Simulation summary

According to r2SCAN+rVV10, tetragonal SnO2(100) with a rock-salt LaBi(100) overlayer, coincidence cell 2 (remark: this method failed a lab check: work of separation) has a work of separation of 1.63 J/m².
According to r2SCAN+rVV10, amorphous Hf–Ti–La–O (25.8 at.% Hf, 4.4 at.% Ti, 3.7 at.% La and 66 at.% O) (remark: a learned potential made the glass) has a harmonic heat capacity (500 K) of 0.349 J/(g K) and a harmonic heat capacity (600 K) of 0.361 J/(g K).
According to r2SCAN, CsNaH2I4 (I422) has a lowest optical phonon at the zone centre (negative if imaginary) of -63.87 cm⁻¹, a mean electronic relative permittivity of 3.289, a long-wavelength refractive index (mean over directions) of 1.813 and a birefringence (extraordinary less ordinary index) of -0.253.
According to r2SCAN, Ga2SnO4 (Ama2) has a vibrational free energy (50 K) of 63 meV/atom, a vibrational free energy (100 K) of 61 meV/atom, a vibrational free energy (200 K) of 49 meV/atom, a vibrational free energy (298 K) of 29 meV/atom, a vibrational free energy (600 K) of -68 meV/atom and a vibrational free energy (1000 K) of -252 meV/atom.
According to r2SCAN with spin–orbit coupling, holes in C11H9CuIN3O (P-1) (remark: The undoped crystal's own electrons and holes change the coefficient by 10 μV/K or more up to 10¹⁹ per cm³ at 900 K, and the second set's often at heavier doping and lower temperature too. Those values, of which some even have their sign reversed, hang on the gap, and on giving electrons and holes the same relaxation time. r2SCAN usually makes a gap too narrow. HSE06 gives these bands a gap of 2.62 eV; The holes are so heavy that they may hop rather than move in bands, which the calculation assumes) has a Seebeck coefficient at 300 K (doping 1e+18 per cm³) of 697 μV/K, a Seebeck coefficient at 300 K (doping 1e+19 per cm³) of 498 μV/K and a Seebeck coefficient at 300 K (doping 1e+20 per cm³) of 298 μV/K.
At the r2SCAN level, Ca2Pt3CuAl4 (P-4m2) shows an elastic constant (C11) of 137 GPa, an elastic constant (C12) of 71.5 GPa, an elastic constant (C13) of 101 GPa, an elastic constant (C33) of 141 GPa, an elastic constant (C44) of 23.7 GPa and an elastic constant (C66) of 22.0 GPa.
According to r2SCAN+rVV10, C11H12Cl2 (P-1, No. 2) has an electron mass (at 2° from [1−10]) of 2.0 m_e and an electron mass (at 23° from [110]) of 19 m_e.
At the r2SCAN level, a (11-20)-oriented film of Ca2LaAg2Ge2 (about 11 Å thick (on the ordered crystal's own axes), with Au for the outermost Ag) shows a work function of 3.3 eV.
According to r2SCAN, GdNb2N4 (Cmcm, No. 63) has a volume of 12 Å³ per atom.
According to r2SCAN with spin–orbit coupling, conduction-band electrons in C7H6CuIN4 (C2, No. 5) (remark: The electrons are so heavy that they may hop rather than move in bands, which the calculation assumes) has a Seebeck coefficient at 300 K (doping 1e+18 per cm³) of -773 μV/K, a Seebeck coefficient at 300 K (doping 1e+19 per cm³) of -574 μV/K, a Seebeck coefficient at 300 K (doping 1e+20 per cm³) of -375 μV/K and a Seebeck coefficient at 300 K (doping 1e+21 per cm³) of -167 μV/K.
According to r2SCAN, Cu6Zn3Ge (P2_1/m, No. 11) has a volume of 12 Å³ per atom.
According to HSE06, the (100) facet of Y2Pt6Si (C2/m, No. 12) (9.3 Å film) (remark: doubtful: it includes the strain energy of another functional's geometry) has a surface energy of 1.7 J/m².
According to r2SCAN, In6Al7 (R-3m, No. 166) has a colour CIELAB (L*) of 97, a colour CIELAB (a*) of 0.00, a colour CIELAB (b*) of 0.00 and a colour CIELAB (C*) of 0.00.
At the r2SCAN+rVV10 shifted to the HSE06 gap level, Na2CeCdSe4 (P2/m, No. 10) shows a refractive index at 589 nm (at 45° from a) of 2.86, a refractive index at 589 nm (at 25° from c) of 3.07 and a refractive index at 589 nm (along b) of 3.00.
At the HSE06 level, a Cl atom occupying an O site in amorphous ZrSiO4 (mean over sites, Fermi level at the valence band's top, against Cl2 molecules and O2 molecules) (remark: this method failed its lab check; a learned potential made the glass) shows a formation energy (charge +1) of -0.33 eV and a formation energy (charge 0) of 4.50 eV.
According to HSEsol, CsErZnTe3 (Cmcm) has a static dielectric constant of 12.